DFT results

Crystal & Symmetry & Case & Theory & Result \\
\hline
AgIn0.633Ga0.367O2 & R-3m & random alloy & r²SCAN & average nearest-neighbor distance d(Ga–O) 2.02 angstrom; average nearest-neighbor distance d(In–O) 2.17 angstrom \\
Ca0.511Pb0.489Se & Fm-3m & random alloy & r2SCAN+rVV10 & average nearest-neighbor distance d(Pb–Se) 3.06 angstrom; average nearest-neighbor distance d(Ca–Se) 2.98 angstrom \\
RhMn0.25Al0.75 & Pm-3m & random alloy & r²SCAN & average nearest-neighbor distance d(Rh–Al) 2.58 angstrom; average nearest-neighbor distance d(Rh–Mn) 2.62 angstrom \\
Cr3Ge0.25Ir0.75 & Pm-3n & random alloy & r²SCAN & average nearest-neighbor distance d(Cr–Ge) 2.66 angstrom; average nearest-neighbor distance d(Cr–Ir) 2.65 angstrom \\
BiAl0.375Fe0.625O3 & R3c & random alloy & r2SCAN+U & average nearest-neighbor distance d(Fe–O) 2.03 angstrom; average nearest-neighbor distance d(Al–O) 1.95 angstrom \\
Gd2Mo0.5Ti1.5O7 & I41/a & random alloy & r2SCAN+U & average nearest-neighbor distance d(Mo–O) 2.03 angstrom; average nearest-neighbor distance d(Ti–O) 1.97 angstrom \\
Bi2Te2Se0.467S0.533 & R-3m & random alloy & r2SCAN+rVV10 & average nearest-neighbor distance d(Bi–Se) 3.08 angstrom; average nearest-neighbor distance d(Bi–S) 3.02 angstrom \\
Ga0.633Al0.367N & P63mc & random alloy & r²SCAN & average nearest-neighbor distance d(Al–N) 1.90 angstrom; average nearest-neighbor distance d(Ga–N) 1.95 angstrom \\